With r2SCAN meta-GGA, we obtain for the (210) surface of Heusler Co2TiAl (space group Fm-3m) a work function of 4.09 eV. With r2SCAN+rVV10 shifted to the HSE06 gap, we obtain for Rb₃Sc₂Te₆Y (space group C2/m, No. 12) a calculated onset above band gap of 0.72 eV, an onset of direct absorption at 10 per μm of 2.56 eV, a direct absorption at 589 nm of 0.00 per μm and an efficiency of an ideal solar cell 0.5 μm thick by direct absorption of 8.8 %. With DFT (PBEsol), we obtain for CsF₆NaZr (space group P312, No. 149) (remark: doubtful) a lattice constant c of 6.172 Å. With r2SCAN+rVV10, we obtain for amorphous Si61Bi39 oxide (remark: a learned potential made the glass) a Cahill-Pohl minimum thermal conductivity at 300 K of 0.65 W/(m K), a Cahill-Pohl minimum thermal conductivity at high temperature of 0.68 W/(m K), a longitudinal speed of sound of 3.42 km/s and a transverse speed of sound of 2.05 km/s. Calculations on Cl_O in BaH₂O₄Sn₂ (space group P2₁/m, No. 11) (defect on 2e at 0.53, 0.25, 0.36, at the chemical potentials of the phases the host would decompose to) with r2SCAN+rVV10 with HSE06 band edges yield a formation energy with Fermi level in mid gap of 1.56 eV. Calculations on AlCuPt (space group C2/m, No. 12) with r2SCAN meta-GGA yield an elastic constant (C46) of -14.1 GPa. With r2SCAN meta-GGA, we obtain for AlGe₂LaTi (space group I4̄m2, No. 119) a wavelength (dip in reflectance) of 450 nm and a reflectance (dip in reflectance) of 40 %. With r2SCAN meta-GGA, we obtain for Y3MgAl (space group Cmcm) a formation energy of -0.24 eV per atom. Calculations on neutral Taᵢ in tantalum phosphide (TaP) (space group I4₁md, No. 109) (supercell of 36 atoms, under tantalum-rich conditions) with r2SCAN-L (remark: doubtful: it includes the strain energy of another functional's geometry) yield a formation energy of 7.19 eV. Calculations on the (013) Ge₄LuZr surface (space group Amm2, No. 38) with r2SCAN meta-GGA yield a surface energy of 1.21 J/m². With HSE06 hybrid DFT, we obtain for free carriers (electrons) in hexagonal praseodymium(III) oxide a highest power factor over relaxation time (300 K) of 7.4 ×10¹⁰ W/(m K² s), a highest power factor over relaxation time (600 K) of 28 ×10¹⁰ W/(m K² s) and a highest power factor over relaxation time (900 K) of 51 ×10¹⁰ W/(m K² s). Calculations on Ir₂SiZn (space group P4/mmm, No. 123) with r2SCAN meta-GGA yield a net magnetic moment of 0.00 μB per atom.